Ir3TiSc2 (Cmmm, No. 65)
functional: r²SCAN
ε2^inter(0.5 eV): 62
ε2^inter(0.75 eV): 31
ε2^inter(1 eV): 26
ε2^inter(1.25 eV): 21
ε2^inter(1.5 eV): 21
ε2^inter(2 eV): 17

gamma-UNa2F6
functional: r2SCAN+U
elastic stiffness C44: 12.3 GPa
elastic stiffness C55: 36.1 GPa
elastic stiffness C66: 14.9 GPa

Ru3HoB2 (P6/mmm, No. 191)
functional: r²SCAN
superconducting transition temperature for μ* = 0.10 without 4f moments: 5.0 K
superconducting transition temperature for μ* = 0.16 without 4f moments: 2.6 K

F-43m AgI(110)/R-3m KPrO2(0001) interface
functional: r2SCAN+rVV10
W_sep: 0.43 J m⁻²
shortest interatomic distance across the interface: 3.09 Å
interfacial dipole energy: 2.23 eV

Pb4PdLi (I4/mcm, No. 140)
functional: r2SCAN+rVV10
elongation of the Wulff shape: 1
flatness of the equilibrium crystal habit: 1.3
Wulff-averaged surface energy: 0.57 J m⁻²
formation energy of a 5 nm nanoparticle: -0.104 eV atom⁻¹
Wulff shape sphericity Ψ: 0.96
{001} Wulff area fraction: 19.7 %

MnLa2N3 (Immm, No. 71), for T = 300 K
functional: r²SCAN
heat-carrier mean free path (median): 23 nm
median heat-carrier speed: 3.1 km/s
median lifetime of heat-carrying phonons: 8.3 ps

PaRb5Se5 (C2/m, No. 12)
functional: HSE
calculated bandgap: 2.62 eV

Zr2W2S7Se (P3m1, No. 156)
functional: r2SCAN+D3(BJ)
lowest Γ-point phonon frequency excluding acoustic modes (imaginary reported as negative): 13.88 1/cm